DFT results

ZrHfO4 [P2_1, No. 4], holes | r2SCAN with spin–orbit coupling | S at carrier concentration 1e+18 cm⁻³ and T = 900 K: 831 μV K⁻¹ | S at carrier concentration 1e+19 cm⁻³ and T = 900 K: 633 μV K⁻¹ | S at carrier concentration 1e+20 cm⁻³ and T = 900 K: 436 μV K⁻¹ | S at carrier concentration 1e+21 cm⁻³ and T = 900 K: 246 μV K⁻¹
Al2CaSr5O8F2 [Fmm2, No. 42], electrons | HSE06 with spin–orbit coupling | S at carrier concentration 1e+18 cm⁻³ and T = 900 K: -521 μV K⁻¹ | S at carrier concentration 1e+19 cm⁻³ and T = 900 K: -325 μV K⁻¹ | S at carrier concentration 1e+20 cm⁻³ and T = 900 K: -147 μV K⁻¹
alpha-BeH2 [Ibam, No. 72], electrons | r2SCAN with spin–orbit coupling | S at carrier concentration 1e+18 cm⁻³ and T = 900 K: -624 μV K⁻¹ | S at carrier concentration 1e+19 cm⁻³ and T = 900 K: -427 μV K⁻¹ | S at carrier concentration 1e+20 cm⁻³ and T = 900 K: -240 μV K⁻¹ | S at carrier concentration 1e+21 cm⁻³ and T = 900 K: -117 μV K⁻¹
NASICON-type CdZr4P6O24, holes | r2SCAN with spin–orbit coupling | S at carrier concentration 1e+18 cm⁻³ and T = 900 K: 762 μV K⁻¹ | S at carrier concentration 1e+19 cm⁻³ and T = 900 K: 564 μV K⁻¹ | S at carrier concentration 1e+20 cm⁻³ and T = 900 K: 366 μV K⁻¹ | S at carrier concentration 1e+21 cm⁻³ and T = 900 K: 172 μV K⁻¹